Computed values

Crystal & Symmetry & Case & Method & Result & experimental value \\
\hline
InAlN$_{2}$ & P3m1 & +1.6% [1-100] uniaxial strain & DFT (PBEsol) & lowest Γ-point phonon frequency excluding acoustic modes (imaginary reported as negative) 142.5 cm⁻¹; orientation-averaged phonon thermal conductivity at room temperature 82.58 W m-1 K-1; κ$_{L}$ (⊥ c, 300 K) 90.36 W m-1 K-1; lattice contribution to the c-axis thermal conductivity at room temperature 67.03 W m-1 K-1; Tr(κ$_{L}$)/3 at room temperature with zero isotopic mass variance 83.42 W m-1 K-1 & - \\
HgZnSeS & Cc & -1.2% [010] uniaxial strain & MACE-MPA-0 (machine-learned potential) & lowest Γ-point phonon frequency excluding acoustic modes (imaginary reported as negative) 34.68 cm⁻¹ & - \\
SrSn$_{2}$Br$_{5}$Cl & Cm & - & DFT (PBEsol) & lowest Γ-point phonon frequency excluding acoustic modes (imaginary reported as negative) 27.54 cm⁻¹; average electronic part of the relative permittivity 4.621; long-wavelength refractive index n$_{∞}$ averaged over polarisation directions 2.150 & - \\
Sc$_{2}$ZrTiCo$_{4}$ & P4/mmm & - & DFT (PBEsol) & lowest Γ-point phonon frequency excluding acoustic modes (imaginary reported as negative) 119.2 cm⁻¹ & - \\
ScCuS$_{2}$ & R-3m & - & N12 & lowest Γ-point phonon frequency excluding acoustic modes (imaginary reported as negative) 69.45 cm⁻¹ & - \\
CsAuCuTe$_{2}$ & Cmme & - & r2SCAN meta-GGA & lowest Γ-point phonon frequency excluding acoustic modes (imaginary reported as negative) 24.44 cm⁻¹ & - \\
NbTiGe & P-62m & - & MACE-MPA-0 (machine-learned potential) & lowest Γ-point phonon frequency excluding acoustic modes (imaginary reported as negative) 124.9 cm⁻¹ & - \\
Y4Au3Li & P4/mmm & +2.4% biaxial strain in the (001) plane & r2SCAN meta-GGA & lowest Γ-point phonon frequency excluding acoustic modes (imaginary reported as negative) 30.25 cm⁻¹ & - \\
Zn5SeTe4 & I-4 & - & Stillinger-Weber (force field) & lowest Γ-point phonon frequency excluding acoustic modes (imaginary reported as negative) 82.65 cm⁻¹ & - \\
wurtzite AlN & P63mc & +0.5% uniaxial strain along [0001] & PET-OMat-S (machine-learned potential) & lowest Γ-point phonon frequency excluding acoustic modes (imaginary reported as negative) 232.7 cm⁻¹; orientation-averaged phonon thermal conductivity at room temperature 269.9 W m-1 K-1; κ$_{L}$ (⊥ c, 300 K) 278.4 W m-1 K-1; lattice contribution to the c-axis thermal conductivity at room temperature 253.0 W m-1 K-1; Tr(κ$_{L}$)/3 at room temperature with zero isotopic mass variance 270.2 W m-1 K-1 & unstrained AlN (P63mc): thermal conductivity = 260 W/(m K) (ceramic, >99.8% purity), thermal conductivity = 250 W/(m K) (ceramic), thermal conductivity = 170 W/(m K) (packaging ceramic) \\
Ga2CO & R-3m & on the lattice of Al2CO & MACE-MPA-0 (machine-learned potential) & lowest Γ-point phonon frequency excluding acoustic modes (imaginary reported as negative) 17.97 cm⁻¹ & - \\
Na3ScO3 & Pm-3m & - & PET-OMAD-S (machine-learned potential) & lowest Γ-point phonon frequency excluding acoustic modes (imaginary reported as negative) -128.8 cm⁻¹ & - \\
Cs2MgSiS4 & I-42m & - & HSE06 hybrid DFT & lowest Γ-point phonon frequency excluding acoustic modes (imaginary reported as negative) 17.27 cm⁻¹ & - \\
Cd$_{2}$HgMg$_{2}$S$_{5}$ & R3m & - & r2SCAN meta-GGA & lowest Γ-point phonon frequency excluding acoustic modes (imaginary reported as negative) 24.60 cm⁻¹ & - \\
LiPd$_{5}$As & P4/mmm & - & DFT (PBEsol) & lowest Γ-point phonon frequency excluding acoustic modes (imaginary reported as negative) 85.76 cm⁻¹ & - \\
GeSi$_{2}$ & C2/m & - & DFT (PBEsol) & lowest Γ-point phonon frequency excluding acoustic modes (imaginary reported as negative) 99.16 cm⁻¹; orientation-averaged phonon thermal conductivity at room temperature 46.02 W m-1 K-1; Tr(κ$_{L}$)/3 at room temperature with zero isotopic mass variance 51.23 W m-1 K-1 & - \\
CsHS & P2$_{1}$/m & same cell size and shape as RbHS & DFT (PBEsol) & lowest Γ-point phonon frequency excluding acoustic modes (imaginary reported as negative) -132.1 cm⁻¹; average electronic part of the relative permittivity 3.315; long-wavelength refractive index n$_{∞}$ averaged over polarisation directions 1.821 & - \\
LaY$_{2}$NC$_{2}$ & P-3m1 & -1% isotropic strain within the (0001) plane & r2SCAN meta-GGA & lowest Γ-point phonon frequency excluding acoustic modes (imaginary reported as negative) 103.3 cm⁻¹ & - \\
AlB$_{2}$N$_{3}$ & Cm & -3% [100] uniaxial strain & rev-vdW-DF2 & lowest Γ-point phonon frequency excluding acoustic modes (imaginary reported as negative) 145.7 cm⁻¹; orientation-averaged phonon thermal conductivity at room temperature 192.1 W m-1 K-1; Tr(κ$_{L}$)/3 at room temperature with zero isotopic mass variance 201.4 W m-1 K-1 & - \\
HfAs$_{2}$O$_{6}$F$_{2}$ & P-3m1 & same cell size and shape as HfP$_{2}$O$_{6}$F$_{2}$ & HSE06+D3 & lowest Γ-point phonon frequency excluding acoustic modes (imaginary reported as negative) -124.2 cm⁻¹ & - \\
RbLi2As & R3m & - & PET-OMat-S (machine-learned potential) & lowest Γ-point phonon frequency excluding acoustic modes (imaginary reported as negative) 35.82 cm⁻¹; orientation-averaged phonon thermal conductivity at room temperature 1.455 W m-1 K-1; κ$_{L}$ (⊥ c, 300 K) 1.806 W m-1 K-1; lattice contribution to the c-axis thermal conductivity at room temperature 0.753 W m-1 K-1; Tr(κ$_{L}$)/3 at room temperature with zero isotopic mass variance 1.472 W m-1 K-1 & - \\
MgSc$_{3}$Mn$_{2}$ & P4/mmm & - & PET-OMat-S (machine-learned potential) & lowest Γ-point phonon frequency excluding acoustic modes (imaginary reported as negative) 87.98 cm⁻¹ & - \\
B$_{3}$N$_{2}$P & C222 & - & PET-MAD-S 1.6 (machine-learned potential) & lowest Γ-point phonon frequency excluding acoustic modes (imaginary reported as negative) 357.0 cm⁻¹; orientation-averaged phonon thermal conductivity at room temperature 58.02 W m-1 K-1; Tr(κ$_{L}$)/3 at room temperature with zero isotopic mass variance 60.29 W m-1 K-1 & - \\
PdSiTe & F-43m & - & SevenNet-l3i5 (machine-learned potential) & lowest Γ-point phonon frequency excluding acoustic modes (imaginary reported as negative) -120.3 cm⁻¹ & - \\